Simulation summary

When Tl2TeI6 in P21/c is calculated with G0W0 from r²SCAN (with r²SCAN's spin-orbit coupling added), the computed minimum direct band gap (G0W0+SOC) is 2.29 eV and the computed G0W0+SOC direct–fundamental gap difference is 0.07 eV. When ordered Ga0.5Al0.5N in P3m1 is calculated with G0W0 from r²SCAN (with r²SCAN's spin-orbit coupling added), the computed minimum direct band gap (G0W0+SOC) is 4.74 eV and the computed G0W0+SOC direct–fundamental gap difference is 0.00 eV. We ran G0W0 from r²SCAN on ScAlCO in R-3m and found that its computed minimum direct band gap (G0W0+SOC) is 2.85 eV and its computed G0W0+SOC direct–fundamental gap difference is 1.31 eV. When CaZn2Ga2P4 in R-3m is calculated with G0W0 from r²SCAN (with r²SCAN's spin-orbit coupling added), the computed minimum direct band gap (G0W0+SOC) is 1.07 eV and the computed G0W0+SOC direct–fundamental gap difference is 0.12 eV.